First-principles data

Q: What does r2SCAN+rVV10 give for monoclinic lead palladium neptunium selenide PbPdNpSe3 [P21/m, monoclinic]?
A: The E_above_hull is 68 meV/atom, the cohesive energy (E_coh) is 4.45 eV/atom, the D(EF) is 0.10 per eV per atom, the unrenormalised electronic heat capacity coefficient is 1.32 mJ/(mol K²), the density is 8.50 g/cm^3 and the heat of formation with spin-orbit effects included is -0.964 eV/atom.